First-principles data

Within r2SCAN meta-GGA, Na2Ca3Si3O10 (C2/c) is found to have a conventional cell volume of 944.6 Å³, a number of formula units Z of 4 and a volume per atom of 13.12 Å³.

Within DFT (PBE), AlHf4N3 (P6_3/mmc) is found to have a conventional cell volume of 217.8 Å³, a number of atoms in the cell of 16 and a volume per atom of 13.61 Å³.

Within r²SCAN+rVV10, GeSc2Te4 (I-4m2) is found to have a conventional cell volume (Z = 2) of 403.6 Å³.

aluminum orthoniobate (Cmmm) was studied in r2SCAN meta-GGA, where its conventional cell volume equals 123.6 Å³ and its number of atoms in the cell equals 12.

Within r²SCAN0, RbZnAs (P4/nmm) is found to have a conventional cell volume of 155.6 Å³ and a number of formula units Z of 2.

Within HSE06 hybrid DFT, LaNiO3 (Imma) is found to have a conventional cell volume (20 atoms) of 220.1 Å³.

SeZr3 (I-4) was studied in r²SCAN+D3(BJ), where its conventional cell volume equals 653.3 Å³ and its number of formula units Z equals 8.

LiNpRbSe3 (Cmcm) was studied in r²SCAN+rVV10, where its conventional cell volume (24 atoms) equals 670.3 Å³ and its volume per atom equals 27.93 Å³.

Within SevenNet-0 (machine-learned potential), AgMg2Y (Imm2) is found to have a conventional cell volume (8 atoms) of 182.1 Å³ and a volume per atom of 22.77 Å³.

Within SevenNet-0+D3(BJ) (machine-learned potential), Ba2CdF2Se2 (P-4m2) is found to have a conventional cell volume (Z = 1) of 175.5 Å³.

Bi2PdRh (P-3m1) was studied in r²SCAN+rVV10, where its conventional cell volume equals 86.12 Å³ and its number of formula units Z equals 1.

Within r2SCAN meta-GGA, Al2MgN4Si (Pmn2_1) is found to have a conventional cell volume (Z = 2) of 168.0 Å³.

Within r2SCAN meta-GGA, Mg2Se4TeZn3 (R3m) is found to have a conventional cell volume (hexagonal axes) of 761.7 Å³ and a number of formula units Z of 3.

AgCu4Nb (F-43m) was studied in r²SCAN-L, where its conventional cell volume (Z = 4) equals 325.9 Å³.

Within PBE+D3(BJ), HfSSe (P3m1) is found to have a conventional cell volume of 68.58 Å³ and a number of atoms in the cell of 3.

Within MACE-MPA-0+D3(BJ) (machine-learned potential), wurtzite mercury(II) selenide is found to have a conventional cell volume (Z = 2) of 118.9 Å³.

BaO9Pb3Sr2 (P-3m1) was studied in DFT (PBE), where its conventional cell volume equals 240.8 Å³, its number of formula units Z equals 1 and its volume per atom equals 16.06 Å³.

Ba2O9Sn2SrTi (P-3m1) was studied in AM05, where its conventional cell volume equals 200.1 Å³ and its number of formula units Z equals 1.

Sc11Ni4Al9 (Cmmm) was studied in r2SCAN meta-GGA, where its conventional cell volume (Z = 2) equals 860.6 Å³ and its volume per atom equals 17.93 Å³.

Within r²SCAN+rVV10, BrPaSSe (P3m1) is found to have a conventional cell volume of 116.6 Å³, a number of formula units Z of 1 and a volume per atom of 29.16 Å³.

Within DFT (PBE), B13Ir2Ta5 (P-6m2) is found to have a conventional cell volume of 192.2 Å³ and a number of formula units Z of 1.

ErS (Fm-3m) was studied in SevenNet-l3i5 (machine-learned potential) (remark: not the ground state), where its conventional cell volume equals 163.3 Å³ and its number of atoms in the cell equals 8.

Si3GeO8 (P1) was studied in r2SCAN meta-GGA, where its conventional cell volume equals 183.7 Å³ and its number of formula units Z equals 1.

PdPt5Ta4 (P4/mmm) was studied in r2SCAN meta-GGA, where its conventional cell volume equals 159.7 Å³ and its number of atoms in the cell equals 10.

Cs2BrClF2 (I4mm) was studied in r2SCAN meta-GGA, where its conventional cell volume (12 atoms) equals 360.6 Å³.

Within r2SCAN meta-GGA, TbThNi2 (Amm2) is found to have a conventional cell volume of 164.6 Å³, a number of atoms in the cell of 8 and a volume per atom of 20.58 Å³.

ordered Sn0.5Ge0.25Si0.25 (Pm) was studied in SevenNet-0 (machine-learned potential), where its conventional cell volume (12 atoms) equals 345.2 Å³.

Within r2SCAN meta-GGA, vanadyl molybdate (I4mm) is found to have a conventional cell volume of 229.0 Å³ and a number of atoms in the cell of 14.

Within r²SCAN+rVV10, GeNiO6Y2 (R-3) is found to have a conventional cell volume (hexagonal axes, Z = 3) of 323.5 Å³.

Within DFT (PBEsol), ordered AlAs0.25P0.75 (P-43m) is found to have a conventional cell volume of 168.4 Å³ and a number of atoms in the cell of 8.

Within LAK, PbSnS2 (Pmm2) (remark: doubtful: the cell may not be fully relaxed) is found to have a conventional cell volume (Z = 1) of 111.4 Å³ and a volume per atom of 27.85 Å³.

indium monobromide (Cmcm) was studied in B3LYP (remark: it relaxed far from the starting structure), where its conventional cell volume (8 atoms) equals 508.4 Å³.